Calculated properties

| Formula | Symmetry | Method | Result |
|---|---|---|---|
| Ba-Ca compound BaCa₅ | C2/m, #12 | DFT-PBE | cell volume V 543.4 Å³; number of formula units Z 2 |
| Rh-Fe-Sn compound Rh₂FeSn | I4/mmm, #139 | MACE-MPA-0 (a learned potential that was trained on PBE), at its own relaxed structure and not DFT's | cell volume V 122.1 Å³; number of atoms in the cell 8 |